When the (111) surface of cubic potassium aluminate (atoms: as cut) is calculated with r2SCAN+rVV10, the surface semilocal ionisation energy is 5.52 eV and the surface semilocal electron affinity is 1.85 eV.
When SnW2S4Se2 (P3m1, #156) is calculated with r2SCAN+rVV10, the theoretical band gap is 0.00 eV.
When LiAuRb2Se2 (C2/m, #12) is calculated with GGA-PBEsol, the energy of formation is -0.88 eV per atom.
When Cu3NiCo (Imm2, #44) is calculated with PET-OMat-S (machine-learned potential), the volume is 11.4 Å³ per atom.
We ran r²SCAN on Zr5B6 (Cmmm) and found that its energy of formation is -0.82 eV per atom.
We ran r²SCAN on RuFe15P64 (C2, #5) and found that its net moment is 0.00 μB per atom.
We ran r2SCAN+rVV10 on C15H14N2O2S (P-1) and found that its electron density of states mass is 6.9 m_e, its effective density of conduction states at 300 K is 4.6e+20 per cm³, its distance to the next conduction band is 0.10 eV, its hole mass is 12 m_e, its hole density of states mass is 7.4 m_e and its effective density of valence states at 300 K is 5.1e+20 per cm³.
We ran r2SCAN+rVV10 shifted to the HSE06 gap on PaCs2I5F (I4mm, #107) and found that its refractive index at long wavelengths is 1.79, its electronic permittivity is 3.21, its refractive index at 589 nm is 1.83, its birefringence at long wavelengths is 0.031, its birefringence at 589 nm is 0.033 and its Abbe number is 30.
We ran HSE on the C_{P} defect in red zinc diphosphide (at (0.01, 0.02, 0.37) on the 8b Wyckoff position) and found that its transition level above valence band (0/-1) is 0.45 eV and its transition level below conduction band (0/-1) is 1.70 eV.
We ran r2SCAN+rVV10 with HSE06 band edges on the MgCl2(0001) (P-3m1)/6H SiC(10-10) interface, coincidence cell 3 and found that its valence offset (film less substrate) is -2.67 eV and its conduction offset (film less substrate) is 1.42 eV.
When RuPt2 (Immm) is calculated with PET-OMat-S (machine-learned potential), the lowest optical phonon at the zone centre (negative if imaginary) is 98.22 cm⁻¹.
When RhAcSr3O6 (R-3c, #167) is calculated with r²SCAN, the volume is 15.2 Å³ per atom.
We ran mBEEF on zinc cyanamide (R-3m, #166) (biaxial ε_∥ = -2.4%, (11-20) plane) and found that its energy relative to the unstrained cell is 9.030 meV/atom and its mean in-plane stress, positive in tension is -7.002 GPa.
When H3S2 (P1, #1) (at 1.5 GPa) is calculated with PBEsol+D3, the lowest optical phonon at the zone centre (negative if imaginary) is 92.18 cm⁻¹.
We ran r²SCAN on Pt4CoLa7 (Cm, #8) and found that its nearest neighbours (La–Co) is 2.77 Å and its nearest neighbours (La–Pt) is 2.92 Å.
We ran r²SCAN on InAu2Tm2 (P4/mbm, #127) (remark: metallic, and in good metals electrons carry most of the heat) and found that its bulk over shear modulus is 2.42, its longitudinal sound speed is 3.44 km/s, its transverse sound speed is 1.78 km/s, its mean sound speed is 1.99 km/s, its Debye temperature is 210 K and its minimum lattice thermal conductivity is 0.49 W/(m K).
We ran GGA-PBEsol on YCo2P2 (I4/mmm) (-2.4% biaxial strain in the (100) plane) and found that its volume is 12.9 Å³ per atom.
When In3Ho5 (P6_3/mcm, #193) is calculated with r²SCAN, the width of hyperbolic range is 0.00 eV and the mean interband ε2 from 800 to 2500 nm is 29.
We ran r2SCAN+rVV10 on C12H20O5 (C2, #5) and found that its mean electron mass is 6.60 electron masses.
We ran r²SCAN on Ga2ZnY6 (Immm, #71) and found that its unscreened plasma energy of free electrons is 1.44 eV, its least unscreened plasma energy over polarisations is 1.29 eV, its lowest plasmon is 12.88 eV, its plasmonic quality −ε1/ε2 at 633 nm is 0.03, its sunlight absorbed by an opaque piece is 46 % and its daylight through a 10 nm film is 31 %.
We ran r²SCAN on indium nitrate (Cc, #9) and found that its elastic constant (C44) is 15.3 GPa, its elastic constant (C55) is 13.5 GPa, its elastic constant (C66) is 10.5 GPa, its elastic constant (C15) is 2.1 GPa, its elastic constant (C25) is -7.9 GPa and its elastic constant (C35) is -0.5 GPa.
When a film of SnS(100) (Pnma) on RbTbSe2(10-11) (R-3m) is calculated with r2SCAN+rVV10, the work of separation is 0.271 J/m², the shortest distance across is 3.12 Å and the interface dipole is 1.14 eV.
When Be3HgS3Se (R3m, #160) (uniaxial strain ∥ [11-20]: -1%) is calculated with r²SCAN, the energy relative to the unstrained cell is 0.589 meV/atom and the uniaxial stress, positive in tension is -1.083 GPa.
We ran r2SCAN+rVV10 with HSE06 band edges on the Li_{i} defect in tellurite (tellurium dioxide) (remark: further charges may be stable) and found that its emission width at 300 K (hole capture at charge 0) is 0.77 eV.
When SnPd6Ba12 (Im-3, #204) is calculated with r²SCAN, the shear modulus is 10.6 GPa, the Young's modulus is 26.6 GPa, the Poisson ratio is 0.26, the density is 5.40 g/cm³, the hydrostatic bulk modulus is 18.4 GPa and the universal anisotropy index is 0.28.
We ran r²SCAN on ScMgCsF6 (Imma, #74) and found that its elastic constant (C11) is 101 GPa, its elastic constant (C12) is 26.9 GPa, its elastic constant (C13) is 33.8 GPa, its elastic constant (C22) is 96.0 GPa, its elastic constant (C23) is 25.5 GPa and its elastic constant (C33) is 85.2 GPa.
We ran r²SCAN on IrTiZr (Imma, #74) (biaxial ε_∥ = +1%, (001) plane) and found that its lattice constant a is 5.433 Å, its lattice constant b is 5.569 Å, its lattice constant c is 7.024 Å, its density is 10.36 g/cm³, its mean distance to the nearest neighbour is 2.723 Å and its shortest distance from Ir to its first shell of neighbours is 2.620 Å.
When nickel orthoborate kotoite is calculated with r²SCAN, the shear modulus is 82 GPa and the Young's modulus is 212 GPa.
When Ir4NiW5 (P4/mmm, #123) is calculated with r²SCAN, the mean Bader basin volume (W) is 13.4 Å³, the mean Bader basin volume (Ni) is 12.2 Å³ and the mean Bader basin volume (Ir) is 16.5 Å³.
We ran r²SCAN on Y6ON5 (C2/m, #12) and found that its wavelength (dip in reflectance) is 730 nm and its reflectance (dip in reflectance) is 1 %.
When the Bi_{i} defect in Bi2Mg2Ba (P-3m1, #164) (in the growth environment that most promotes this defect) is calculated with r2SCAN+rVV10 with HSE06 band edges (remark: further charges may be stable), the formation energy with Fermi level at valence band top (charge -3) is 5.86 eV.
When Na2BiSbSe4 (I-4m2) is calculated with HSE, the theoretical band gap is 0.34 eV.